Computed values

| Formula | Symmetry | Theory | Computed smallest direct gap [eV] |
|---|---|---|---|
| ordered HfS₁.₅Se₀.₅ | P-3m1 | rVV10 | 0.835 |